{"compound": "Bi2Tl", "space_group": "#191", "method": "PBEsol+SOC", "resistivity rise at 300 K [% per K]": 0.34, "resistivity at 77 K [μΩ cm]": 11, "resistivity of 8nm wire along best of three axes at 300 K [μΩ cm]": 47, "current weighted mean free path at 300 K [nm]": 2.9, "Drude lifetime at 300 K [fs]": 2.7, "electronic thermal conductivity by Wiedemann Franz at 300 K [W/(m K)]": 16}
{"compound": "Cu2BaSb2", "space_group": "#129", "method": "r²SCAN", "resistivity rise at 300 K [% per K]": 0.35, "resistivity at 77 K [μΩ cm]": 3.6, "resistivity of 8nm wire along best of three axes at 300 K [μΩ cm]": 34, "current weighted mean free path at 300 K [nm]": 12, "Drude lifetime at 300 K [fs]": 13, "electronic thermal conductivity by Wiedemann Franz at 300 K [W/(m K)]": 41}
{"compound": "CaNi2Ge2", "space_group": "I4/mmm", "method": "r²SCAN", "resistivity rise at 300 K [% per K]": 0.36, "resistivity at 77 K [μΩ cm]": 3.2, "resistivity of 8nm wire along best of three axes at 300 K [μΩ cm]": 26, "current weighted mean free path at 300 K [nm]": 6.1, "Drude lifetime at 300 K [fs]": 9.5, "electronic thermal conductivity by Wiedemann Franz at 300 K [W/(m K)]": 41}
{"compound": "Zn2PtSc3", "space_group": "#164", "method": "r²SCAN", "resistivity rise at 300 K [% per K]": 0.35, "resistivity at 77 K [μΩ cm]": 8.1, "resistivity of 8nm wire along best of three axes at 300 K [μΩ cm]": 52, "current weighted mean free path at 300 K [nm]": 3.5, "Drude lifetime at 300 K [fs]": 7.1, "electronic thermal conductivity by Wiedemann Franz at 300 K [W/(m K)]": 18}